Formula; Space group; Case; Theory; Remark; Result
Al₅CoTaTi₃ (110) surface; #99; film 4.0 angstroms in thickness; DFT (PBEsol); doubtful; work function φ 4.2 eV
AgRbSe₄; #19; Sb at the Se position (Sb_Se), 4a position with (x, y, z) = (0.14, 0.36, 0.82); HSE06 hybrid DFT; -; "ε(+/0) − Ev 0.58 eV; Ec − ε(+/0) 1.37 eV; ε(0/−) − Ev 1.17 eV; Ec − ε(0/−) 0.77 eV"
LiO₂Yb; #141; -; r2SCAN and PBEsol+U; -; "ion-clamped dielectric constant 4.06; real part of the refractive index 2.02; refractive index anisotropy (Δn) 0.013; normal-incidence reflectance below the band gap 0.114; electronic polarisability 5.78 Å³ per formula unit"
O₈PuUY₂; #47; -; r2SCAN meta-GGA; -; mean atomic volume 13 Å³ per atom
Ti4C2AsS; P-6m2; -; r2SCAN meta-GGA; -; "reflectivity for light of wavelength 450 nm 40 %; reflectivity for light of wavelength 550 nm 48 %; reflectivity for light of wavelength 633 nm 53 %; reflectivity for light of wavelength 650 nm 52 %"
CoO₃Pr; #63; -; r2SCAN+U; 4f moments left out; "largest local moment 2.78 Bohr magnetons; net magnetization 0.00 T; min(E_non-FM) − EFM -36 meV per magnetic atom"
antiperovskite AlLa₃N; #221; -; r2SCAN+rVV10; -; "C11 141 GPa; C12 35.6 GPa; C44 42.7 GPa"
Al₄CuLa₃; #59; -; r2SCAN meta-GGA; -; "⟨q_Bader⟩(La) 1.21 e; ⟨q_Bader⟩(Cu) -1.67 e; ⟨q_Bader⟩(Al) -0.49 e"
BaMg₃Zn; #11; -; r2SCAN meta-GGA; -; D(EF) 0.60 per eV per atom
HfSb₄Zr₃; #146; -; r2SCAN meta-GGA; -; N(EF) with SOC 0.42 per eV per atom
GaN with an amorphous Ta₀.₉Si₀.₁O₂.₄₅ overlayer; -; -; r2SCAN with hybrid band edges; "a learned potential made the glass; this method failed a lab check: barrier for electrons"; conduction band discontinuity (Ta₀.₉Si₀.₁O₂.₄₅ minus GaN) 1.327 eV
NiPtF6; R-3; at 600 K; r2SCAN+U; -; "lattice thermal conductivity 5.2 W/(m·K); lattice thermal conductivity κ_pure of isotopically pure material 5.2 W/(m·K); phonon thermal conductivity κph in grains of size 100 nm 4.2 W/(m·K); lattice heat diffusivity 1.6 mm²/s; volumetric heat capacity at constant volume 3.26 MJ/(m³ K); heat-capacity-weighted anharmonic linewidth (% of frequency) 5.1"